r2SCAN run on ScAu4In (C2/m) finished: unscreened plasma energy of free electrons = 5.06 eV, least unscreened plasma energy over polarisations = 4.80 eV, lowest plasmon = 10.86 eV, plasmonic quality −ε1/ε2 at 633 nm = 0.23, sunlight absorbed by an opaque piece = 39 %, daylight through a 10 nm film = 21 %
r2SCAN+rVV10 run on Ag2PdCl5 (Cmcm) finished: unscreened plasma energy of free electrons = 2.33 eV, least unscreened plasma energy over polarisations = 0.21 eV, lowest plasmon = 2.33 eV, interband onset = 0.52 eV, width of clear window above plasmon = 0.16 eV, sunlight absorbed by an opaque piece = 66 %
r2SCAN run on Au₂PtMn (P4/mmm) finished: unscreened plasma energy of free electrons = 4.53 eV, least unscreened plasma energy over polarisations = 3.87 eV, lowest plasmon = 21.72 eV, plasmonic quality −ε1/ε2 at 633 nm = 0.38, sunlight absorbed by an opaque piece = 36 %, daylight through a 10 nm film = 18 %
r2SCAN run on GaPt₄La₂P₃ (P-4m2) finished: unscreened plasma energy of free electrons = 4.07 eV, least unscreened plasma energy over polarisations = 3.31 eV, lowest plasmon = 15.32 eV, sunlight absorbed by an opaque piece = 49 %, daylight through a 10 nm film = 31 %, width of hyperbolic range = 0.00 eV
r2SCAN run on Ca3Pt2Si4 (C2/m) finished: unscreened plasma energy of free electrons = 3.91 eV, least unscreened plasma energy over polarisations = 2.67 eV, lowest plasmon = 15.10 eV, plasmonic quality −ε1/ε2 at 633 nm = 0.15, sunlight absorbed by an opaque piece = 48 %, daylight through a 10 nm film = 38 %
r2SCAN run on Sc₂Y₂O (P4/mmm) finished: unscreened plasma energy of free electrons = 3.35 eV, least unscreened plasma energy over polarisations = 3.16 eV, lowest plasmon = 8.35 eV, plasmonic quality −ε1/ε2 at 633 nm = 0.08, sunlight absorbed by an opaque piece = 46 %, daylight through a 10 nm film = 35 %
r2SCAN run on Zn₃Ni₇Y₂ (P2/m) finished: unscreened plasma energy of free electrons = 3.32 eV, least unscreened plasma energy over polarisations = 3.06 eV, lowest plasmon = 13.18 eV, plasmonic quality −ε1/ε2 at 633 nm = 0.32, sunlight absorbed by an opaque piece = 35 %, daylight through a 10 nm film = 24 %
r2SCAN run on Ru₆Ta₇B₈ (P6/m) finished: unscreened plasma energy of free electrons = 2.51 eV, least unscreened plasma energy over polarisations = 1.69 eV, sunlight absorbed by an opaque piece = 42 %, daylight through a 10 nm film = 13 %, mean interband ε2 from 800 to 2500 nm = 35
r2SCAN run on ZnMgLa₂ (P4/mmm) finished: unscreened plasma energy of free electrons = 3.45 eV, least unscreened plasma energy over polarisations = 3.21 eV, lowest plasmon = 4.90 eV, width of clear window above plasmon = 0.00 eV, plasmonic quality −ε1/ε2 at 633 nm = 0.31, sunlight absorbed by an opaque piece = 38 %
r2SCAN+U run on CuPt3O6 (Cmmm) finished: unscreened plasma energy of free electrons = 1.88 eV, least unscreened plasma energy over polarisations = 0.94 eV, lowest plasmon = 0.81 eV, width of clear window above plasmon = 0.14 eV, sunlight absorbed by an opaque piece = 68 %, daylight through a 10 nm film = 47 %
r2SCAN run on Pd₂NiMg₄ (R-3m) finished: unscreened plasma energy of free electrons = 5.54 eV, least unscreened plasma energy over polarisations = 5.45 eV, lowest plasmon = 7.19 eV, plasmonic quality −ε1/ε2 at 633 nm = 0.76, sunlight absorbed by an opaque piece = 28 %, daylight through a 10 nm film = 31 %
r2SCAN run on Pt₂TiCa (P4/mmm) finished: unscreened plasma energy of free electrons = 4.71 eV, least unscreened plasma energy over polarisations = 3.35 eV, lowest plasmon = 11.01 eV, plasmonic quality −ε1/ε2 at 633 nm = 0.00, sunlight absorbed by an opaque piece = 42 %, daylight through a 10 nm film = 31 %
r2SCAN run on Ag₂PtLa₃ (Cmmm) finished: unscreened plasma energy of free electrons = 3.63 eV, least unscreened plasma energy over polarisations = 3.21 eV, lowest plasmon = 10.99 eV, plasmonic quality −ε1/ε2 at 633 nm = 0.07, sunlight absorbed by an opaque piece = 41 %, daylight through a 10 nm film = 31 %
r2SCAN run on Y₄SiAs₂Se (I-4m2) finished: unscreened plasma energy of free electrons = 1.89 eV, lowest plasmon = 16.18 eV, sunlight absorbed by an opaque piece = 62 %, daylight through a 10 nm film = 42 %, width of hyperbolic range = 0.00 eV, mean interband ε2 from 800 to 2500 nm = 14
r2SCAN+rVV10 run on PtHgCl₅ (C2/c) finished: unscreened plasma energy of free electrons = 2.00 eV, least unscreened plasma energy over polarisations = 0.07 eV, lowest plasmon = 1.76 eV, width of clear window above plasmon = 0.70 eV, sunlight absorbed by an opaque piece = 72 %, daylight through a 10 nm film = 83 %
r2SCAN run on Ba2LaAg2TaO8 (P4/mmm) finished: unscreened plasma energy of free electrons = 3.20 eV, least unscreened plasma energy over polarisations = 0.47 eV, lowest plasmon = 1.85 eV, interband onset = 1.41 eV, width of clear window above plasmon = 0.00 eV, sunlight absorbed by an opaque piece = 70 %
r2SCAN+rVV10 run on SrLa2AlO (P4/mmm) finished: unscreened plasma energy of free electrons = 3.07 eV, least unscreened plasma energy over polarisations = 2.58 eV, lowest plasmon = 11.91 eV, plasmonic quality −ε1/ε2 at 633 nm = 0.35, sunlight absorbed by an opaque piece = 44 %, daylight through a 10 nm film = 32 %
r2SCAN run on Ga₂Pd₇Ba₃ (R-3m) finished: unscreened plasma energy of free electrons = 3.00 eV, least unscreened plasma energy over polarisations = 2.46 eV, lowest plasmon = 19.91 eV, sunlight absorbed by an opaque piece = 47 %, daylight through a 10 nm film = 28 %, width of hyperbolic range = 0.00 eV
r2SCAN run on Ru₂MnMg (P4/mmm) finished: unscreened plasma energy of free electrons = 5.16 eV, least unscreened plasma energy over polarisations = 3.10 eV, lowest plasmon = 14.82 eV, plasmonic quality −ε1/ε2 at 633 nm = 0.06, sunlight absorbed by an opaque piece = 35 %, daylight through a 10 nm film = 15 %
r2SCAN run on PdRu₅V₄ (P4/mmm) finished: unscreened plasma energy of free electrons = 3.87 eV, least unscreened plasma energy over polarisations = 2.14 eV, lowest plasmon = 10.68 eV, sunlight absorbed by an opaque piece = 34 %, daylight through a 10 nm film = 10 %, width of hyperbolic range = 0.00 eV
r2SCAN run on Ru₃Zr₅ (P4/mmm) finished: unscreened plasma energy of free electrons = 3.84 eV, least unscreened plasma energy over polarisations = 2.06 eV, lowest plasmon = 13.08 eV, sunlight absorbed by an opaque piece = 42 %, daylight through a 10 nm film = 16 %, width of hyperbolic range = 0.00 eV
r2SCAN run on MgIr2Ge2 (P4/nmm) finished: unscreened plasma energy of free electrons = 4.36 eV, least unscreened plasma energy over polarisations = 3.18 eV, lowest plasmon = 19.15 eV, plasmonic quality −ε1/ε2 at 633 nm = 0.13, sunlight absorbed by an opaque piece = 42 %, daylight through a 10 nm film = 23 %
r2SCAN run on CaNi2Sn (P63/mmc) finished: unscreened plasma energy of free electrons = 5.23 eV, least unscreened plasma energy over polarisations = 2.94 eV, lowest plasmon = 12.62 eV, plasmonic quality −ε1/ε2 at 633 nm = 0.15, sunlight absorbed by an opaque piece = 43 %, daylight through a 10 nm film = 38 %
r2SCAN run on Pd₇Ca₃As₄ (C2/m) finished: unscreened plasma energy of free electrons = 2.69 eV, least unscreened plasma energy over polarisations = 2.18 eV, lowest plasmon = 14.00 eV, sunlight absorbed by an opaque piece = 48 %, daylight through a 10 nm film = 33 %, width of hyperbolic range = 0.00 eV